Simulation summary

Compound  Symmetry  Functional  Sommerfeld coefficient γ [mJ/(mol K²)]
Fe5Ga7  I4mm  PBEsol+DMFT  152.5